DFT results

ZnHf4N3 (space group P63/mmc) by r²SCANh => unit cell volume (16 atoms) 216.3 Å³
LaIr2In2 (space group I4/mmm) by vdW-DF3-opt2 => conventional cell volume (Z = 2) 219.8 Å³, volume per atom 21.98 Å³
brucite H2MgO2 (space group P-3m1) by PBE+D3(BJ) => volume of the conventional unit cell 39.41 Å³, number of formula units Z 1, volume per atom 7.882 Å³
barium orthotitanate (space group I4/mmm) by DFT-r2SCAN => cell volume (Z = 2) 214.4 Å³
VSi3 (space group I4/mmm) by PET-OMat-S (machine-learned potential) => unit-cell volume 104.4 Å³, number of atoms in the cell 8
metacinnabar (mercuric sulfide) by DFT-PBE => cell volume V 216.4 Å³, number of formula units Z 4, volume per atom 27.05 Å³
Hf4ZrC4N (space group R3m) by MACE-MPA-0 (machine-learned potential) => unit cell volume (hexagonal axes, 30 atoms) 374.3 Å³
ZrMg2 (space group Fd-3m) by DFT-PBEsol => cell volume 516.2 Å³, number of formula units Z 8
SrAu2In5 (space group C2/m) by MACE-MPA-0 (machine-learned potential) => unit cell volume 411.8 Å³, number of formula units Z 2
NbReS2Se2 (space group R3m) by PBE+D3(BJ) => cell volume (hexagonal axes) 333.9 Å³, number of formula units Z 3
Sc5OsPd4 (space group P4/mmm) by MS0 => unit cell volume (Z = 1) 175.6 Å³, volume per atom 17.56 Å³
PtSn4 (space group Ccce) by MACE-MPA-0 (machine-learned potential) => unit cell volume (Z = 4) 490.3 Å³
Nb2MnIn (space group P4/mmm) by DFT-r2SCAN => unit-cell volume (4 atoms) 72.08 Å³, volume per atom 18.02 Å³
BONH2 (space group P-1) by HSE06+D3 => unit cell volume 83.10 Å³, number of formula units Z 2
TaTi3Mo2 (space group P4/mmm) by EAM (force field) => cell volume 101.5 Å³, number of atoms in the cell 6
Sc2FeIn (space group P4/mmm) by DFT (LDA) => volume of the unit cell 69.40 Å³, number of formula units Z 1
HfVTa4Nb4 (space group P-1) by DFT-HSE06 => unit cell volume (10 atoms) 179.7 Å³
Rh4Be3 (space group I4/mmm) by DFT (LDA) => volume of the unit cell (14 atoms) 148.5 Å³
BaOsSi (space group P4/nmm) by DFT-PBEsol => cell volume V (6 atoms) 154.4 Å³, volume per atom 25.74 Å³
Cr2RuP (space group I-42m) by DFT-PBE => unit cell volume (32 atoms) 391.7 Å³
Na3NbBr7 (space group Cm) by r²SCAN+rVV10 => cell volume 729.5 Å³, number of atoms in the cell 22
RuIn3 (space group P42/mnm) by DFT-HSE06 => cell volume 356.8 Å³, number of formula units Z 4
Lu2Mo3O12 (space group Pbcn) by DFT-HSE06 => volume of the conventional unit cell (Z = 4) 1378 Å³
KLa2S3 (space group P63/mmc) by r²SCAN+rVV10 => cell volume V (12 atoms) 329.0 Å³
ordered Ba0.5Ca0.5PbSn2O6 (space group P4/mmm) by DFT-r2SCAN => cell volume V 271.8 Å³, number of atoms in the cell 20
Na5CoO4 (space group Pmmn) by DFT-PBE => volume of the conventional unit cell (Z = 2) 290.8 Å³
monoclinic perovskite bismuth manganite (space group C2/c) by DFT-r2SCAN => cell volume V 487.6 Å³, number of formula units Z 8
AgRh3 (space group Pm-3m) by DFT-PBEsol => unit cell volume (Z = 1) 57.37 Å³, volume per atom 14.34 Å³
WMnFe (space group R-3m) by DFT-r2SCAN => conventional cell volume (hexagonal axes, 54 atoms) 686.3 Å³
tantalum(V) oxide (space group Cmmm) by PET-MAD-S 1.6 (machine-learned potential) => unit cell volume 193.0 Å³, number of atoms in the cell 14, volume per atom 13.78 Å³
DyErO2Br2 (space group P4mm) by r²SCAN+rVV10 => cell volume (Z = 1) 118.6 Å³
RbYO2 (space group R-3m) by DFT-r2SCAN => cell volume V (hexagonal axes) 205.1 Å³, number of formula units Z 3